HSE06 predicts that Li$_{3}$LaNp$_{2}$S$_{6}$ [C2/m] has a calculated minimum direct band gap of 1.74 eV.